With GW (G0W0@r2SCAN), we obtain for double perovskite TaAlCa2O6 a calculated minimum direct energy gap of 6.75 eV, a spectral weight of the quasiparticle peak at the VBM of 0.78, a Z_CBM of 0.82, a calculated band gap with SOC of 6.58 eV and a calculated minimum direct band gap with spin-orbit coupling of 6.66 eV.
With r2SCAN+rVV10, we obtain for KLaTe2 (space group R-3m) an energy above hull (E_hull) of 0.0 meV/atom, a crystal binding energy relative to isolated atoms of 4.28 eV atom⁻¹, a calculated density of 4.69 g/cc and a formation energy with SOC of -1.739 eV atom⁻¹.
Calculations on C15 Laves phase Ir2Ce(110) (half a plane of Ir termination above CeIr) with r2SCAN yield a γ_surf of 1.8 J/m2.
With r2SCAN, we obtain for strontium magnesium palladium phosphide (SrMgPd5P2) (space group P4/mmm) an avg. Bader charge (Sr) of 1.40 e, an avg. Bader charge (Mg) of 1.60 e, an avg. Bader charge (Pd) of -0.44 e and an avg. Bader charge (P) of -0.39 e.